With r²SCAN, we obtain for tetragonal Cu2 Mg1 Pd5 (I4/mmm, #139) a resistivity times mean free path along worst axis of 11.8 ×10⁻¹⁶ Ω m².